DFT results

## Co2CuAl3 [P3m1]
DFT-PBEsol results
unit-cell volume: 78.37 Å³
number of formula units Z: 1

## F10RbY3 [No. 225]
DFT-r2SCAN results
unit-cell volume: 1557 Å³
number of atoms in the cell: 112

## CoPd [No. 62]
EAM (force field) results
unit-cell volume (8 atoms): 105.2 Å³
volume per atom: 13.15 Å³

## Tl2CdTiS4 [I-42m]
MACE-MPA-0 (machine-learned potential) results
unit-cell volume: 414.9 Å³
number of atoms in the cell: 16

## CNVW3 [No. 44]
DFT (LDA) results
unit-cell volume: 137.6 Å³
number of formula units Z: 2

## spinel CoCr2O4 [Fd-3m]
DFT-r2SCAN results
unit-cell volume: 575.1 Å³
number of atoms in the cell: 56
volume per atom: 10.27 Å³

## barium perrhenate (BaRe2O8) [No. 146]
DFT-r2SCAN results
unit-cell volume (hexagonal axes): 822.4 Å³
number of formula units Z: 3
volume per atom: 24.92 Å³

## dicobalt silicide (Co2Si) [No. 62]
DFT-PBEsol results
unit-cell volume (12 atoms): 123.0 Å³
volume per atom: 10.25 Å³

## NiPtRu2Si4 [No. 38]
PET-OMat-S (machine-learned potential) results
unit-cell volume (Z = 2): 212.6 Å³

## Li2CdTa2O7 [I4/mmm]
MACE-MPA-0 (machine-learned potential) results
unit-cell volume: 292.5 Å³
number of formula units Z: 2

## Al3Ir4Zn [No. 229]
DFT-r2SCAN results
unit-cell volume: 214.7 Å³
number of formula units Z: 2
volume per atom: 13.42 Å³

## La3NSeTe [No. 11]
DFT-PBEsol results
unit-cell volume: 353.6 Å³
number of formula units Z: 2
volume per atom: 29.47 Å³

## As2BaGa2 [No. 166]
DFT-PBEsol results
unit-cell volume (hexagonal axes, Z = 3): 382.0 Å³
volume per atom: 25.46 Å³

## cobalt(III) fluoride (CoF3) [No. 127]
r2SCAN+U results
unit-cell volume (Z = 2): 110.5 Å³

## C6H9Cl3N2O5Sn [No. 2]
r2SCAN+rVV10 results
unit-cell volume: 643.2 Å³
number of atoms in the cell: 52
volume per atom: 12.37 Å³

## Ba2O9SrZr3 [No. 25]
MACE-MPA-0 (machine-learned potential) results
unit-cell volume (15 atoms): 228.5 Å³

## Ca3Mg2NbO6 [No. 5]
DFT-PBEsol results
unit-cell volume: 278.0 Å³
number of formula units Z: 2

## CdPbS2 [No. 156]
DFT (LDA) results
unit-cell volume (Z = 1): 112.8 Å³

## IrPTe [No. 29]
HSE06+D3 results
unit-cell volume (12 atoms): 212.4 Å³

## C2LuNb [No. 166]
DFT-PBEsol results
unit-cell volume (hexagonal axes, Z = 3): 147.5 Å³
volume per atom: 12.29 Å³

## ilmenite-type sodium niobium oxide
MACE-MPA-0 (machine-learned potential) results
unit-cell volume (hexagonal axes, Z = 6): 405.7 Å³

## AgCdCuSe4Si [No. 82]
DFT-r2SCAN results
unit-cell volume: 382.6 Å³
number of atoms in the cell: 16

## ordered In0.5Ga0.5AlSeS2 [No. 6]
DFT-PBEsol results
unit-cell volume: 239.7 Å³
number of atoms in the cell: 10

## Li2Rb2Se4Zr [No. 21]
DFT-PBEsol results
unit-cell volume (Z = 2): 524.9 Å³

## Zn2P2SeS5 [P-1]
HSE06+D3 results
unit-cell volume: 389.0 Å³
number of atoms in the cell: 20

## PbS3Zr [No. 62]
DFT-PBE results
unit-cell volume (20 atoms): 503.5 Å³
volume per atom: 25.17 Å³

## SnCdSi2O6 [C2/c]
DFT-PBEsol results
unit-cell volume: 513.4 Å³
number of atoms in the cell: 40

## Ni8AgAu [P2/m]
DFT-r2SCAN results
unit-cell volume: 121.2 Å³
number of formula units Z: 1

## Dy4IrAl [F-43m]
DFT-r2SCAN results
unit-cell volume: 2426 Å³
number of atoms in the cell: 96

## B2 nickel monoaluminide
EAM (force field) results
unit-cell volume: 22.71 Å³
number of formula units Z: 1

## NaInO2 [R-3m]
DFT-r2SCAN results
unit-cell volume (hexagonal axes): 148.5 Å³
number of atoms in the cell: 12

## CoPtAl2 [Fm-3m]
MACE-MPA-0 (machine-learned potential) results
unit-cell volume: 209.8 Å³
number of formula units Z: 4